compound, space group, method, result
C₁₄H₁₉N₃, P2₁, r²SCAN+rVV10, unit-cell volume 609.1 Å³; number of formula units Z 2
PuCs₂Br₄F₂, C2/m, r²SCAN+rVV10, unit-cell volume (18 atoms) 579.4 Å³